DFT results

PBE0 gives triclinic Ca18 Mg5 O24 Pt1 (space group #2) a volume of the unit cell of 616.8 Å³, a number of formula units Z of 1 and a volume per atom of 12.85 Å³.